| Formula | Space group | Functional | Remark | Result |
|---|---|---|---|---|
| SnHg2STe2 | No. 164 | PBEsol | - | unit-cell volume 154.4 Å³; number of formula units Z 1 |
| In2Au4AsBi | No. 139 | HISS | doubtful: it relaxed to a cell whose proportions differ from the given one's by over 8% | cell volume V (16 atoms) 360.5 Å³; volume per atom 22.53 Å³ |
| CoRuAlSi | No. 47 | r²SCAN | - | conventional cell volume (Z = 1) 47.16 Å³; volume per atom 11.79 Å³ |
| MgTiNi4 | No. 216 | HSE06 | - | volume of the conventional unit cell (24 atoms) 296.4 Å³; volume per atom 12.35 Å³ |
| PtAgCu4 | Cm | PET-OMat-S (machine-learned potential) | - | cell volume 162.3 Å³; number of atoms in the cell 12; volume per atom 13.52 Å³ |
| Ga6Al2NP7 | No. 6 | GFN1-xTB (tight binding) | - | volume of the conventional unit cell 335.7 Å³; number of atoms in the cell 16 |
| MoSnO4 | No. 198 | HSE06 | - | unit-cell volume (24 atoms) 433.0 Å³ |
| Fe2CoPdNi4 | No. 123 | r²SCAN | - | unit cell volume (Z = 1) 92.02 Å³ |
| Ag3Hg2In3Te8 | No. 81 | r2SCAN+rVV10 | - | conventional cell volume (16 atoms) 540.2 Å³ |
| ZrTi3B2 | No. 8 | HISS | - | cell volume 165.8 Å³; number of formula units Z 2; volume per atom 13.82 Å³ |
| Heusler TiFe2Sn | Fm-3m | rSCAN | - | cell volume V (16 atoms) 215.2 Å³; volume per atom 13.45 Å³ |
| Y3Fe2Ga3O12 garnet | - | r2SCAN+U | - | unit cell volume (160 atoms) 1880 Å³ |
| SiGe5P8 | No. 6 | PBE | - | cell volume V 325.8 Å³; number of formula units Z 1 |
| Au2In2SnSb | R3m | rev-vdW-DF2 | - | cell volume V (hexagonal axes, 18 atoms) 453.4 Å³ |
| PrAuSbAs | No. 129 | r²SCAN | - | unit cell volume 191.0 Å³; number of formula units Z 2; volume per atom 23.88 Å³ |
| VNb2 | No. 139 | r²SCAN | - | unit cell volume 98.77 Å³; number of atoms in the cell 6 |